| compound | space group | case | experiment | functional | remark | result |
|---|---|---|---|---|---|---|
| Hg3PI3 | Pm, #6 | - | - | r2SCAN+rVV10 | - | E_above_hull 47 meV atom⁻¹; crystal binding energy relative to isolated atoms 1.67 eV/atom; density 7.09 g/cc; DFT+SOC formation energy -0.224 eV/atom |
| CsCaMnCl6 | C2 | (100) surface, 3.5 Å film | - | HSE06 | - | largest single-site spin moment (m_max) 3.736 μB |
| La2NiGe3 | Pmm2, #25 | - | - | r2SCAN | - | ΔHf -0.84 eV/atom |
| β-silicon nitride | - | (0001) biaxial strain, ε = +1% | - | r2SCAN | - | energy relative to the unstrained structure 3.790 meV atom⁻¹; direction-averaged in-plane stress σip (positive for tension) 5.777 GPa |
| CdHgSSe(100) surface | Pmn21, #31 | film thickness 8.5 Å | - | PBEsol | - | surface energy γ 0.24 J/m^2 |
| Ta3B4 | Immm, #71 | - | - | rSCAN | doubtful: it includes the strain energy of another functional's geometry | ΔHf -0.82 eV/atom |
| La2Rh5Zn2Sn | P4/mbm | - | - | r2SCAN | - | Bader volume averaged over La sites 19.4 Å³; Bader volume averaged over Rh sites 19.3 Å³; Bader volume averaged over Zn sites 11.7 Å³; Bader volume averaged over Sn sites 19.0 Å³ |
| SrCu2SiSe4 | I-42m, #121 | - | - | BEEF-vdW | - | hole eff. mass (directional harmonic avg.) 0.627 m₀ |
| brannerite-type manganese metavanadate | C2/m, #12 | - | - | r2SCAN+U shifted to the HSE06 gap | - | refractive index extrapolated to infinite wavelength 2.46; optical permittivity ε_opt 6.03; optical constant n at 589 nm 2.69; double refraction at long wavelengths 0.288; birefringence at 589 nm 0.399; photon energy hν at the 1 per micron onset of direct absorption 2.36 eV |
| geversite (platinum diantimonide) | - | - | C11 = 260 GPa (pyrite, single crystal, 298 K, ultrasonic pulse-echo), C12 = 68 GPa (pyrite, single crystal, 298 K, ultrasonic pulse-echo) | PBE+D3 | - | polycrystalline shear modulus G 61.7 GPa; aggregate Young's modulus 158 GPa; effective isotropic Poisson ratio 0.277; elastic stiffness constant C11 233 GPa; elastic stiffness constant C12 60.3 GPa; elastic stiffness constant C13 60.3 GPa |
| Cu2MnSnTe2Se2 | C2 | - | - | r2SCAN+rVV10 | - | Néel point 31 K; mean-field ordering temperature 45 K; Weiss temperature θW -71 K; magnon energy bandwidth 6.0 meV |
| gadolinium pyrosilicate | P21/c, #14 | - | - | r2SCAN+U ΔSCF, scaled to measurement | - | est. first 4f-to-5d transition energy of Ce(III) in absorption 3.46 eV |
| Ba2YInO5 | Cmc21 | - | - | r2SCAN shifted to the HSE06 gap | - | photon energy hν at the 1 per micron onset of direct absorption 4.24 eV; computed blueshift of the absorption onset from the bandgap 0.20 eV; photon energy hν at the 10 per micron onset of direct absorption 5.14 eV; direct optical absorption coefficient α at λ = 589 nm 0.00 per μm; theoretical maximum power conversion efficiency of a 0.5 μm thick solar cell from direct absorption 0.0 % |
| Zr2AgNi3In2 | P-4m2 | - | - | LDA | - | mean density of states in a window of roughly ±0.2 eV centred on EF 0.675 states/eV per atom |
| CoNiIr2 | C2/m, #12 | - | - | r2SCAN | - | absolute value of the spin moment μS at the Co site (SOC included) 2.09 μB; absolute value of the spin moment μS at the Ni site (SOC included) 0.81 μB; absolute value of the spin moment μS at the Ir site (SOC included) 0.41 μB; net spin magnetic moment including spin–orbit interaction 3.55 μB per formula unit |
| Ag2NbO2(PO4) | C2/m, #12 | - | - | r2SCAN | - | band gap pressure coefficient 42.6 meV/GPa; computed band gap volume deformation potential -1.94 eV; bulk modulus (K) 45.5 GPa |
| YTaN2 | Pnma | Ta and Y on each other's sites, charge: 0 | - | r2SCAN | - | formation energy of a pair of neighbouring anti-site defects 3.08 eV |
| TiIrCu | I4mm, #107 | same cell size and shape as TiNiCu | - | PBEsol | - | computed Eg 0.00 eV |
| CuZnAuSiTe4 | I-4, #82 | - | - | r2SCAN | - | r2SCAN λep at a hole doping of 0.1 h⁺/atom 0.33; r2SCAN ωln for hole doping of 0.1 per atom 7.8 meV; r2SCAN-based critical temperature for superconductivity in anisotropic theory under p-type doping of 0.1 holes per atom 0.0 K; r2SCAN-calculated critical temperature for superconductivity at a hole doping level of 0.1 per atom 0.0 K |
| Cmce P(010) on P63/mmc InGaO3(10-12) | - | - | - | r2SCAN+rVV10 with HSE06 band edges | - | valence-band offset (P minus InGaO3) 3.63 eV; conduction-band offset (P minus InGaO3) 0.730 eV |
| Cs2Ag2Cd2Te3Se | C2 | - | - | r2SCAN | - | average electron effective mass 0.20 m₀ |
| RhSF | P3m1, #156 | S-on-F antisite defect (S_F), optimal growth conditions for forming the defect | - | r2SCAN+rVV10 with HSE06 band edges | further charges may be stable | formation energy (EF = Eg/2) 1.05 eV |
| Na3LiCuTeO6 | C2, #5 | - | - | r2SCAN | - | effective electron mass at 14° to the [101] direction 6.3 m₀; electron mass parallel to the b-axis 7.3 m₀; effective electron mass at 12° to the [10−1] direction 25 m₀ |
| C20H24Cl2N8Ru | I4 | - | - | HSE06 | - | computed Eg 2.82 eV |
| ordered Mg0.5Cd0.5S | P3m1, #156 | - | - | r2SCAN | - | E_above_hull 16 meV atom⁻¹; crystal binding energy relative to isolated atoms 3.40 eV/atom; density 3.47 g/cc |
| W3O8 | Cmmm | - | - | r2SCAN+U | - | elastic stiffness constant C44 89.6 GPa; elastic stiffness constant C55 71.3 GPa; elastic stiffness constant C66 166 GPa |
| AgBiZnO4 | Imma, #74 | holes | - | r2SCAN + spin-orbit coupling | The undoped crystal's own electrons and holes change the coefficient by 10 μV/K or more up to 10²¹ per cm³ at 300 K, up to 10²¹ at 600 K and up to 10²¹ at 900 K, and the second set's often at heavier doping and lower temperature too. Those values, of which some even have their sign reversed, hang on the overlap, and on giving electrons and holes the same relaxation time. r2SCAN can close a real gap. HSE06 gives these bands a gap of 0.37 eV; The holes are so heavy that they may hop rather than move in bands, which the calculation assumes | peak relaxation-time-normalized power factor at 300 K 4.9 ×10¹⁰ W/(m K² s); peak relaxation-time-normalized power factor at 600 K 0.19 ×10¹⁰ W/(m K² s) |
| Sr2Ta2O7(010)/SrTiO3(110) heterostructure | - | - | - | r2SCAN+rVV10 with HSE06 band edges | - | valence-band offset (Sr2Ta2O7 minus SrTiO3) -0.75 eV; conduction-band offset (Sr2Ta2O7 minus SrTiO3) 0.27 eV |
| ordered Cs2Te2.5Se0.5 | Cm, #8 | - | - | PET-OMAD-S+D3(BJ) (machine-learned potential) | - | Voigt–Reuss–Hill shear modulus 10.24 GPa; Young's modulus (Voigt–Reuss–Hill average) 26.43 GPa; ω_max(Γ) of the simulation cell 169.6 1/cm; E_mix (ref. Cs2Te3 and Cs2Se3, both Cmc21) 25.43 meV atom⁻¹; Poisson's ratio from the Hill-averaged bulk and shear moduli 0.291; polycrystalline longitudinal sound velocity 2.530 km s⁻¹ |
| ThNI | P4/nmm | interstitial I | - | r2SCAN+rVV10 with HSE06 band edges | - | ZPL position for hole capture by a center of charge -1 2.12 eV; Franck-Condon shift dFC for capture of a hole by a center of charge -1 0.98 eV; peak photon energy emitted if hole capture by the -1 charge state is radiative 1.14 eV; PL band width W(300 K) for hole capture by the -1 state 0.54 eV |
| Ag2ZnAlSe4 | I-4, #82 | - | - | r2SCAN+rVV10 | - | ΔHf -0.52 eV/atom |
| Co5NiCu | I4mm, #107 | - | - | EAM (force field) | without LO-TO splitting | highest optical phonon frequency at Γ 308 1/cm |